Task: estimate the MACE-MPA-0 (machine-learned potential) result for Mg3TiRh4 (P4/mmm).
Answer: volume of the conventional unit cell 120.0 Å³ and number of atoms in the cell 8

Q: What does DFT (LDA) give for InGaAl2Se6 (Cm)?
A: The volume of the conventional unit cell is 532.0 Å³ and the number of atoms in the cell is 20.

Q: What does r2SCAN+U give for BeNiAl4O8 (R-3m)?
A: The volume of the conventional unit cell (hexagonal axes, Z = 6) is 741.7 Å³.

Task: estimate the HISS result for Lu2Zn3Si (Fmmm).
Answer: volume of the conventional unit cell (48 atoms) 893.4 Å³

Task: estimate the DFT (PBEsol) result for VFe4AlPb2 (R-3m).
Answer: volume of the conventional unit cell (hexagonal axes) 324.7 Å³ and number of atoms in the cell 24

Q: What does AM05 give for TaNbVSi6 (P2)?
A: The volume of the conventional unit cell is 123.4 Å³ and the number of formula units Z is 1.

Q: What does DFT (r2SCAN) give for Hf6AuGa (Pm-3)?
A: The volume of the conventional unit cell is 160.5 Å³, the number of formula units Z is 1 and the volume per atom is 20.06 Å³.

Task: estimate the PET-OMAD-S+D3(BJ) (machine-learned potential) result for Ag2LiSbS4 (I-42m).
Answer: volume of the conventional unit cell 349.7 Å³, number of atoms in the cell 16 and volume per atom 21.86 Å³

Q: What does TM give for ZrNbTa2Ge2 (P4mm)?
A: The volume of the conventional unit cell (Z = 1) is 106.2 Å³.

Task: estimate the DFT (LDA) result for HfW3Se5Te3 (P3m1).
Answer: volume of the conventional unit cell (12 atoms) 262.3 Å³

Q: What does r2SCAN+rVV10 give for CaInI3 (Cmcm)?
A: The volume of the conventional unit cell is 777.8 Å³, the number of formula units Z is 4 and the volume per atom is 38.89 Å³.

Q: What does DFT (PBEsol) give for Ru4SnSi3 (R3)?
A: The volume of the conventional unit cell (hexagonal axes) is 336.0 Å³, the number of atoms in the cell is 24 and the volume per atom is 14.00 Å³.

Task: estimate the DFT (PBE) result for Zn4SSeTe2 (P4/mmm).
Answer: volume of the conventional unit cell (8 atoms) 170.2 Å³ and volume per atom 21.27 Å³

Task: estimate the revTPSS result for Pd3Au3Zn2Ga2Al2 (P-3m1).
Answer: volume of the conventional unit cell (Z = 1) 178.2 Å³

Q: What does MS0 give for Fr2SnCl4 (I4/mmm)?
A: The volume of the conventional unit cell (14 atoms) is 548.3 Å³.

Task: estimate the r2SCAN+rVV10 result for KCuO2 (Pmmm).
Answer: volume of the conventional unit cell 54.80 Å³ and number of atoms in the cell 4